According to r²SCAN, the tantalum ruthenium boride TaRuB (space group Pbam, no. 55) has a mean Bader atomic volume of tantalum of 12.0 Å^3, a mean Bader atomic volume of ruthenium of 15.6 Å^3 and a mean Bader atomic volume of boron of 8.6 Å^3.

At the r²SCAN level, intermetallic Au2ZnGa2 (space group P-3m1, no. 164) shows a mean Bader atomic volume of gold of 22.7 Å^3, a mean Bader atomic volume of zinc of 13.4 Å^3 and a mean Bader atomic volume of gallium of 15.1 Å^3.

At the r²SCAN level, ZrVCo (space group Amm2) shows a mean Bader atomic volume of zirconium of 14.6 Å^3, a mean Bader atomic volume of vanadium of 14.1 Å^3 and a mean Bader atomic volume of cobalt of 16.3 Å^3.

According to r²SCAN, Sr3Au3In8 (space group C2/m) has a mean Bader atomic volume of strontium of 19.9 Å^3, a mean Bader atomic volume of gold of 29.6 Å^3 and a mean Bader atomic volume of indium of 26.1 Å^3.

At the r²SCAN level, the sodium ruthenium fluoride NaRuF5 (space group C2/c, no. 15) shows a mean Bader atomic volume of sodium of 8.2 Å^3, a mean Bader atomic volume of ruthenium of 10.9 Å^3 and a mean Bader atomic volume of fluorine of 16.2 Å^3.

According to r²SCAN+rVV10, the sodium gallium thorium chloride NaGaThCl6 (space group P42nm, no. 102) has a mean Bader atomic volume of sodium of 9.4 Å^3, a mean Bader atomic volume of gallium of 23.1 Å^3, a mean Bader atomic volume of thorium of 20.3 Å^3 and a mean Bader atomic volume of chlorine of 35.9 Å^3.

At the r²SCAN level, ScMgAuAl (space group F-43m) shows a mean Bader atomic volume of scandium of 11.6 Å^3, a mean Bader atomic volume of magnesium of 5.9 Å^3, a mean Bader atomic volume of gold of 31.9 Å^3 and a mean Bader atomic volume of aluminum of 24.5 Å^3.

According to r²SCAN+rVV10, C11H11ClFeSi (space group Cc, no. 9) has a mean Bader atomic volume of iron of 10.4 Å^3, a mean Bader atomic volume of silicon of 4.6 Å^3, a mean Bader atomic volume of carbon of 11.8 Å^3, a mean Bader atomic volume of hydrogen of 6.7 Å^3 and a mean Bader atomic volume of chlorine of 34.8 Å^3.

At the r²SCAN level, the strontium copper germanide Sr3CuGe3 (space group C2/m, no. 12) shows a mean Bader atomic volume of strontium of 20.7 Å^3, a mean Bader atomic volume of copper of 21.9 Å^3 and a mean Bader atomic volume of germanium of 33.5 Å^3.

At the r²SCAN level, the molybdenum nickel phosphide MoNi3P2 (space group Pmc21, no. 26) shows a mean Bader atomic volume of molybdenum of 12.8 Å^3, a mean Bader atomic volume of nickel of 10.1 Å^3 and a mean Bader atomic volume of phosphorus of 13.2 Å^3.

According to r²SCAN, intermetallic TiPt12Sn3 (space group P4/mmm, no. 123) has a mean Bader atomic volume of titanium of 8.8 Å^3, a mean Bader atomic volume of platinum of 17.2 Å^3 and a mean Bader atomic volume of tin of 13.6 Å^3.

According to r²SCAN+rVV10, Ba2(ClO2)4·7H2O (space group C2/c, no. 15) has a mean Bader atomic volume of barium of 23.4 Å^3, a mean Bader atomic volume of hydrogen of 1.8 Å^3, a mean Bader atomic volume of chlorine of 18.4 Å^3 and a mean Bader atomic volume of oxygen of 15.8 Å^3.

At the r²SCAN+U level, BiFeO3 (bismuth ferrite) (space group C2/m, no. 12) shows a mean Bader atomic volume of bismuth of 17.6 Å^3, a mean Bader atomic volume of iron of 7.6 Å^3 and a mean Bader atomic volume of oxygen of 12.1 Å^3.

According to r²SCAN, La6MnGe2S14 (space group P3) has a mean Bader atomic volume of lanthanum of 20.8 Å^3, a mean Bader atomic volume of manganese of 11.6 Å^3, a mean Bader atomic volume of germanium of 12.1 Å^3 and a mean Bader atomic volume of sulfur of 27.6 Å^3.

According to r²SCAN, Cs3Eu(AsO4)2 (space group P21/m, no. 11) has a mean Bader atomic volume of cesium of 34.2 Å^3, a mean Bader atomic volume of europium of 15.4 Å^3, a mean Bader atomic volume of arsenic of 7.6 Å^3 and a mean Bader atomic volume of oxygen of 17.4 Å^3.

At the r²SCAN level, the hafnium gold silicide HfAuSi (space group Pnma, no. 62) shows a mean Bader atomic volume of hafnium of 14.2 Å^3, a mean Bader atomic volume of gold of 21.4 Å^3 and a mean Bader atomic volume of silicon of 15.3 Å^3.

According to r²SCAN, PrPdSb (space group P63/mmc) has a mean Bader atomic volume of praseodymium of 21.4 Å^3, a mean Bader atomic volume of palladium of 23.6 Å^3 and a mean Bader atomic volume of antimony of 29.6 Å^3.

According to r²SCAN, Y2Pd3Pt3 (space group Pmmm) has a mean Bader atomic volume of yttrium of 12.7 Å^3, a mean Bader atomic volume of palladium of 17.3 Å^3 and a mean Bader atomic volume of platinum of 20.1 Å^3.

At the r²SCAN level, intermetallic Ca3Ag2Zn (space group P4/mmm, no. 123) shows a mean Bader atomic volume of calcium of 15.2 Å^3, a mean Bader atomic volume of silver of 35.0 Å^3 and a mean Bader atomic volume of zinc of 33.1 Å^3.

At the r²SCAN level, intermetallic Hf6ZnIn5 (space group Cmmm, no. 65) shows a mean Bader atomic volume of hafnium of 18.3 Å^3, a mean Bader atomic volume of zinc of 19.1 Å^3 and a mean Bader atomic volume of indium of 24.1 Å^3.

At the r²SCAN+U+rVV10 level, the cesium strontium chromium bromide Cs3SrCr2Br9 (space group P-3m1, no. 164) shows a mean Bader atomic volume of cesium of 38.8 Å^3, a mean Bader atomic volume of strontium of 18.2 Å^3, a mean Bader atomic volume of chromium of 12.2 Å^3 and a mean Bader atomic volume of bromine of 37.4 Å^3.

At the r²SCAN level, intermetallic SrAg5In2 (space group Immm, no. 71) shows a mean Bader atomic volume of strontium of 20.8 Å^3, a mean Bader atomic volume of silver of 22.7 Å^3 and a mean Bader atomic volume of indium of 24.2 Å^3.

At the r²SCAN+rVV10 level, the thallium barium iodide TlBaI3 (space group R-3, no. 148) shows a mean Bader atomic volume of thallium of 34.4 Å^3, a mean Bader atomic volume of barium of 30.1 Å^3 and a mean Bader atomic volume of iodine of 57.1 Å^3.

At the r²SCAN+U level, the rubidium chromium oxide RbCr4O8 (space group I4/m, no. 87) shows a mean Bader atomic volume of rubidium of 20.7 Å^3, a mean Bader atomic volume of chromium of 7.1 Å^3 and a mean Bader atomic volume of oxygen of 11.7 Å^3.

According to r²SCAN, the potassium iridium oxide KIrO3 (space group Pn-3, no. 201) has a mean Bader atomic volume of potassium of 19.0 Å^3, a mean Bader atomic volume of iridium of 11.2 Å^3 and a mean Bader atomic volume of oxygen of 12.8 Å^3.

At the r²SCAN level, the titanium tantalum boride TiTa2B2 (space group P4/mbm, no. 127) shows a mean Bader atomic volume of titanium of 9.7 Å^3, a mean Bader atomic volume of tantalum of 14.3 Å^3 and a mean Bader atomic volume of boron of 11.2 Å^3.

At the r²SCAN level, Sr3Sc2(SeO3)6 (space group R-3c) shows a mean Bader atomic volume of strontium of 17.4 Å^3, a mean Bader atomic volume of scandium of 8.4 Å^3, a mean Bader atomic volume of selenium of 16.8 Å^3 and a mean Bader atomic volume of oxygen of 15.9 Å^3.

At the r²SCAN level, NaLiCO3 (lithium sodium carbonate) (space group P-6, no. 174) shows a mean Bader atomic volume of sodium of 8.5 Å^3, a mean Bader atomic volume of lithium of 3.1 Å^3, a mean Bader atomic volume of carbon of 3.2 Å^3 and a mean Bader atomic volume of oxygen of 16.6 Å^3.

According to r²SCAN, BaMg2Pd2Ga2 (space group R-3m) has a mean Bader atomic volume of barium of 30.2 Å^3, a mean Bader atomic volume of magnesium of 6.2 Å^3, a mean Bader atomic volume of palladium of 28.8 Å^3 and a mean Bader atomic volume of gallium of 25.7 Å^3.

According to r²SCAN, the lanthanum indium germanide LaInGe2 (space group P42mc, no. 105) has a mean Bader atomic volume of lanthanum of 23.1 Å^3, a mean Bader atomic volume of indium of 24.3 Å^3 and a mean Bader atomic volume of germanium of 25.2 Å^3.

At the r²SCAN level, the yttrium gold boride Y2AuB2 (space group Cmmm, no. 65) shows a mean Bader atomic volume of yttrium of 14.8 Å^3, a mean Bader atomic volume of gold of 28.5 Å^3 and a mean Bader atomic volume of boron of 13.1 Å^3.

At the r²SCAN level, ordered Hf0.75Ti0.25Pt (space group Pm, no. 6) shows a mean Bader atomic volume of hafnium of 13.1 Å^3, a mean Bader atomic volume of titanium of 10.1 Å^3 and a mean Bader atomic volume of platinum of 23.8 Å^3.